Computed values

Crystal, Symmetry, Case, Theory, Remark, ΔE_f [eV atom⁻¹], measured
trigonal AlAcIO6, "P312, #149", -, DFT (r2SCAN), -, -2.09, -
rhombohedral rubidium chloride RbCl3, "R-3m, #166", -, DFT (r2SCAN), -, -1.14, -
triclinic C18H20MnN4O6S2, "P-1, #2", -, r²SCAN+rVV10, -, -0.33, -
orthorhombic niobium tungsten molybdenum silicide NbW2MoSi8, "Cmmm, #65", -, DFT-LDA, -, -0.51, -
C28F14O6, P21/c, -, MS-PBEl, doubtful: it includes the strain energy of another functional's geometry, -0.62, -
γ-trititanium pentaoxide, -, -, r²SCAN+U, -, -3.21, Ti3O5 (C2/m): formation enthalpy = -3.1862 eV/atom (298 K)
CsCl-type thallium monobromide, "Pm-3m, #221", at the r2SCAN+rVV10 geometry, RPA, -, -0.98, formation enthalpy = -41.5 kcal/mol (298 K)
orthorhombic barium bismuth indium oxide Ba4BiInO8, "Cmmm, #65", -, DFT (r2SCAN), -, -2.37, -